First-principles data

Cd4Te3S (Pmm2); r2SCAN+rVV10; unit-cell volume 255.4 Å³; number of atoms in the cell 8; volume per atom 31.93 Å³
MgZnSi2O6 (R3); PBE; unit-cell volume (hexagonal axes, 30 atoms) 276.0 Å³; volume per atom 9.201 Å³
hexagonal CrSi2; PBEsol; unit-cell volume (Z = 3) 104.3 Å³; volume per atom 11.59 Å³
TiOsP (titanium osmium phosphide) (P-62m); r2SCAN; unit-cell volume 124.5 Å³; number of formula units Z 3; volume per atom 13.83 Å³
Cs2ThI4Br2 (I4/mmm); r2SCAN; unit-cell volume (18 atoms) 846.2 Å³
ScInO3 (scandium indium oxide) (R3c); SevenNet-l3i5 (machine-learned potential); unit-cell volume (hexagonal axes) 378.1 Å³; number of formula units Z 6
Rb2AuRhI6 (rubidium gold rhodium iodide) (P21/c); r2SCAN+rVV10; unit-cell volume (20 atoms) 710.8 Å³
wurtzite HgSe (P63mc); r2SCAN; unit-cell volume 118.4 Å³; number of atoms in the cell 4; volume per atom 29.59 Å³
Li3AgCl4 (lithium silver chloride) (I-42m); HISS; unit-cell volume 350.7 Å³; number of formula units Z 2
Sb8Se3Te (P3m1); PBEsol; unit-cell volume 336.5 Å³; number of formula units Z 1; volume per atom 28.04 Å³
SrCaPbFeO6 (F-43m); PBEsol; unit-cell volume (Z = 4) 527.7 Å³; volume per atom 13.19 Å³
MgCd4Se5 (magnesium cadmium selenide) (I-4); HSEsol; unit-cell volume 550.0 Å³; number of formula units Z 2; volume per atom 27.50 Å³
Ba4Ce2BiNbO12 (R-3); r2SCAN; unit-cell volume (hexagonal axes) 991.2 Å³; number of formula units Z 3
Ag3AuO2 (silver gold oxide) (R-3m); r2SCAN; unit-cell volume (hexagonal axes, Z = 3) 319.8 Å³
YTe2 (yttrium telluride) (Immm); r2SCAN+rVV10; unit-cell volume (12 atoms) 364.6 Å³
BaPd2P4 (I4/mmm); r2SCAN; unit-cell volume 279.3 Å³; number of atoms in the cell 14; volume per atom 19.95 Å³
Pd6GeSbP (P-6); r2SCAN; unit-cell volume 140.0 Å³; number of formula units Z 1
AlIn3Te4 (Pm-3m); r2SCAN; unit-cell volume (8 atoms) 231.8 Å³
Zn3S2Te (P63mc); r2SCAN; unit-cell volume 269.0 Å³; number of atoms in the cell 12
Cd2Sn2AsP3 (Fmm2); r2SCAN; unit-cell volume (32 atoms) 836.6 Å³
Cs3Nb2AsSe11 (Cc); r2SCAN; unit-cell volume (Z = 4) 2249 Å³; volume per atom 33.07 Å³
CdZnO2 (I-42d); MACE-MPA-0 (machine-learned potential); unit-cell volume 231.8 Å³; number of formula units Z 4; volume per atom 14.48 Å³
GaAl3PAs3 (R3m); PBE; unit-cell volume (hexagonal axes) 549.2 Å³; number of formula units Z 3; volume per atom 22.88 Å³
Ru6CuP4 (ruthenium copper phosphide) (P-6m2); r2SCAN; unit-cell volume (Z = 1) 146.5 Å³